DFT results

ScNbCo4 [F-43m], Pt substituting for Co, 1 in 16 by r2SCAN -> substitution energy -1.02 eV
GeBi$_{4}$Te$_{7}$ [P$\bar{3}$m1], substitutional Br on the Te site (Br$_\text{Te}$) (site 3 of 4), 1 of 21 replaced by HSE06 (remark: doubtful: it includes the strain energy of another functional's geometry) -> substitution energy 0.10 eV